Simulation summary

r2SCAN predicts that SrGa₄ (I4/mmm) has a unit cell volume of 209.3 Å³, a number of formula units Z of 2 and a volume per atom of 20.93 Å³.
PBE predicts that TaLiS₂ (P6₃/mmc) has a cell volume V of 151.2 Å³ and a number of formula units Z of 2.
PBEsol gives Sc₃YN₂ (P6₃/mmc) a cell volume (12 atoms) of 196.4 Å³.
r2SCAN gives Ba₃Ag₁₁ (Immm) a conventional cell volume (28 atoms) of 680.4 Å³.
PET-OMat-S (machine-learned potential) gives La8Al2Sb2SeS3 (C2/m) a unit cell volume of 958.4 Å³ and a number of atoms in the cell of 32.
r2SCAN predicts that Sr₂CuO₂Cl (R-3m) has a cell volume (hexagonal axes) of 384.9 Å³ and a number of formula units Z of 3.
r2SCAN gives RbNa2P (Pmmn) a volume of the conventional unit cell (Z = 2) of 239.6 Å³ and a volume per atom of 29.95 Å³.
r2SCAN predicts that La2AgZn2 (C2/m) has a volume of the conventional unit cell (Z = 4) of 498.8 Å³.
r2SCAN gives BaN₃Br (P2₁/m) a unit cell volume (10 atoms) of 207.0 Å³.
r2SCAN gives Ag₂AlGeS₄ (I-4) a cell volume V of 358.2 Å³, a number of atoms in the cell of 16 and a volume per atom of 22.39 Å³.
PBEsol gives Cu₄Hg₂Ge₂Te₃S₅ (Pm) a unit cell volume (16 atoms) of 360.1 Å³.
r2SCAN predicts that ScTi₁₀As₁₂ (P3m1) has a unit cell volume of 414.7 Å³ and a number of formula units Z of 1.
r2SCAN predicts that hexagonal NiSe (P63/mmc) has a cell volume V (4 atoms) of 64.56 Å³ and a volume per atom of 16.14 Å³.
r²SCAN0 predicts that Y₈OsSi₇O₂₈ (Cm) has a cell volume V of 1151 Å³ and a number of atoms in the cell of 88.
PBE gives In₄P₂AsSb (Pmm2) a unit-cell volume of 236.5 Å³ and a number of atoms in the cell of 8.
rev-vdW-DF2 predicts that Ge₂SSe (P2₁/m) has a cell volume V of 178.4 Å³ and a number of atoms in the cell of 8.
PBE predicts that Cr2NiSi6 (C222) has a conventional cell volume (Z = 2) of 218.9 Å³ and a volume per atom of 12.16 Å³.
vdW-DF3-opt1 gives LaRhAl₄Si₂ (P4/mmm) a unit cell volume (Z = 1) of 144.2 Å³.
PBE gives MnFe2Si (Fm-3m) a volume of the conventional unit cell (Z = 4) of 175.9 Å³.
MACE-MPA-0 (machine-learned potential) gives Sr₂PbH₈ (C2/m) a cell volume V of 343.5 Å³, a number of formula units Z of 2 and a volume per atom of 15.61 Å³.
PBEsol gives SnCdGe₂N₄ (Cm) a unit-cell volume (Z = 2) of 215.4 Å³.
HSEsol predicts that BaZn₂Sb₂ (Pnma) has a unit cell volume (Z = 4) of 538.8 Å³.
PET-OMAD-S (machine-learned potential) predicts that Ga₂Al₃P₃Sb₂ (Imm2) has a unit-cell volume of 467.0 Å³ and a number of formula units Z of 2.
PBEsol+D3(BJ) predicts that LaOH (F-43m) has a volume of the conventional unit cell (Z = 4) of 174.1 Å³.